First-principles data

Formula; Symmetry; Case; Method; Magnetization M [μ_B/atom]
Sr2Co(BO3)2; C2/m; -; r2SCAN+U; 0.0
ordered Ba0.25Sr2.75AlO4F; P422, tetragonal; -; r2SCAN+rVV10; 0.0
MnP2O7; Pa-3; -; r2SCAN+U; 0.3
MgZn4O5; I-4m2; -; DFT-HSE06; 0.0
Ag2Y13; P-1, triclinic; -; DFT-r2SCAN; 0.2
Cu2CdHfS4; P-42m; -; DFT-r2SCAN; 0.0
GdLaO2; R-3m, rhombohedral; -; DFT-r2SCAN; 0.0
Nb5V; C2/m, monoclinic; -; DFT-r2SCAN; 0.0
BaHfNiS3; P21/m, monoclinic; -; DFT-r2SCAN; 0.0
cubic diamond (carbon); -; -; r2SCAN+rVV10; 0.0
Ag2Ba4Bi2PbSe2Te4; R-3m, rhombohedral; -; r2SCAN+rVV10; 0.0
NiTa2O6 (nickel tantalate); C2/m, monoclinic; -; DFT-PBEsol; 0.2
Au2Pd6V; C2/m, monoclinic; +3% shear strain between [001] and [010]; DFT-HSE06; 0.2
Co2ZnZr2; P4/mbm, tetragonal; -; r2SCAN+rVV10; 0.0
BaCrCuF6; C2, monoclinic; -; DFT-HSE06; 0.3
N18Rb5Ti12; P2/m, monoclinic; -; DFT-r2SCAN; 0.0